Computed values

- C2H5KN3O4PS [P-1]: r2SCAN+rVV10 energy above the convex hull 83 meV/atom, E_coh 4.52 eV per atom, D_calc 1.95 g/cm³
- F7LuZr [P2_1]: r2SCAN energy above the convex hull 18 meV/atom, E_coh 5.98 eV per atom, D_calc 4.92 g/cm³
- Sr16Cu8O23 [P-1]: r2SCAN+U energy above the convex hull 13 meV/atom, D_calc 5.43 g/cm³
- BrCl2Tb [C2/m]: r2SCAN+rVV10 (remark: 4f levels left out) energy above the convex hull 38 meV/atom, D_calc 4.06 g/cm³
- Br6PuTl [R-3]: r2SCAN+rVV10 energy above the convex hull 86 meV/atom, E_coh 3.05 eV per atom, D_calc 5.86 g/cm³, ΔE_f with SOC -1.188 eV per atom
- Co2NiO24P6Ti3 [R3]: r2SCAN+U energy above the convex hull 18 meV/atom, D_calc 3.41 g/cm³
- NiTeSe2 [P21]: r2SCAN+rVV10 energy above the convex hull 113 meV/atom, E_coh 3.35 eV per atom, D_calc 6.15 g/cm³, ΔE_f with SOC -0.142 eV per atom
- Cl4Cs3NpO2 [C2/c]: r2SCAN+rVV10 energy above the convex hull 11 meV/atom, E_coh 4.42 eV per atom, D_calc 4.29 g/cm³, ΔE_f with SOC -2.607 eV per atom; vs experimental value: Cl4Cs3NpO2 (phase not stated): formation enthalpy = -2449.1 kJ/mol (298.15 K)
- Br3Tc [Pmmn]: r2SCAN+rVV10 energy above the convex hull 31 meV/atom, E_coh 3.27 eV per atom, D_calc 5.14 g/cm³
- C23H14N2 [P2_1]: r2SCAN+rVV10 energy above the convex hull 184 meV/atom, E_coh 5.59 eV per atom, D_calc 1.46 g/cm³
- tantalite-(Mn) (MnO6Ta2): r2SCAN+U energy above the convex hull 0.0 meV/atom, D_calc 8.00 g/cm³, ΔE_f with SOC -2.998 eV per atom; vs experimental value: density = 8.003 g/cm³ (manganotantalite, given as specific gravity)
- Tl2CdSnO6 [R3]: r2SCAN energy above the convex hull 22 meV/atom, E_coh 3.75 eV per atom, D_calc 8.99 g/cm³, ΔE_f with SOC -1.172 eV per atom
- Cu2Fe3O24P6V [P1]: r2SCAN+U energy above the convex hull 50 meV/atom, D_calc 3.54 g/cm³
- KBO2 [R-3c]: r2SCAN energy above the convex hull 0.0 meV/atom, E_coh 5.65 eV per atom, D_calc 2.40 g/cm³; vs experimental value: density = 2.3 g/cm³ (298 K)
- BaGeO3 [P-1]: r2SCAN energy above the convex hull 51 meV/atom, E_coh 5.34 eV per atom, D_calc 4.71 g/cm³; vs experimental value: BaGeO3 (hexagonal): density = 4.73 g/cm³
- H9Rb2Re [P-62m]: r2SCAN energy above the convex hull 0.0 meV/atom, E_coh 2.83 eV per atom, D_calc 3.72 g/cm³, ΔE_f with SOC -0.314 eV per atom
- H3NaNi2O10S2 [C2/m]: r2SCAN+U energy above the convex hull 0.0 meV/atom, D_calc 3.46 g/cm³
- Br4FrTl3 [Cmmm]: r2SCAN+rVV10 energy above the convex hull 59 meV/atom, D_calc 6.11 g/cm³, ΔE_f with SOC -1.090 eV per atom
- Li2O6PuSc [R3]: r2SCAN energy above the convex hull 42 meV/atom, E_coh 5.46 eV per atom, D_calc 5.90 g/cm³, ΔE_f with SOC -2.776 eV per atom
- F4FeNi [Pnc2]: r2SCAN+U energy above the convex hull 19 meV/atom, D_calc 4.56 g/cm³
- BiIr2SbZr2 [Pm]: r2SCAN energy above the convex hull 1 meV/atom, E_coh 6.02 eV per atom, D_calc 11.44 g/cm³, ΔE_f with SOC -0.909 eV per atom
- Li2TlNpO6 [R3]: r2SCAN energy above the convex hull 90 meV/atom, E_coh 4.72 eV per atom, D_calc 7.57 g/cm³, ΔE_f with SOC -2.083 eV per atom
- Cl2F5Mn2Tl3 [I4/mmm]: r2SCAN+U+rVV10 energy above the convex hull 17 meV/atom, D_calc 6.64 g/cm³, ΔE_f with SOC -2.130 eV per atom
- C17H19NO3 [P21]: r2SCAN+rVV10 energy above the convex hull 182 meV/atom, E_coh 4.90 eV per atom, D_calc 1.36 g/cm³
- BaNi(CO3)2 [R-3m]: r2SCAN+U energy above the convex hull 41 meV/atom, D_calc 4.35 g/cm³
- GaHfLiNi [F-43m]: r2SCAN energy above the convex hull 0.0 meV/atom, E_coh 4.37 eV per atom, D_calc 9.49 g/cm³, ΔE_f with SOC -0.511 eV per atom
- GeO [I4/m]: r2SCAN+rVV10 energy above the convex hull 242 meV/atom, E_coh 4.64 eV per atom, D_calc 4.33 g/cm³
- Bi3F17Sr4 [P1]: r2SCAN energy above the convex hull 0.0 meV/atom, E_coh 4.65 eV per atom, D_calc 6.29 g/cm³, ΔE_f with SOC -3.366 eV per atom
- CoNbO7Sr3 [P1]: r2SCAN+U energy above the convex hull 42 meV/atom, D_calc 5.36 g/cm³
- BaCdO5Pu [C2/c]: r2SCAN+U energy above the convex hull 98 meV/atom, D_calc 6.74 g/cm³
- CuN2O6 [P-1]: r2SCAN+U+rVV10 energy above the convex hull 8 meV/atom, D_calc 3.31 g/cm³
- HfO6Sc2V [R3]: r2SCAN+U energy above the convex hull 47 meV/atom, D_calc 5.86 g/cm³, ΔE_f with SOC -3.520 eV per atom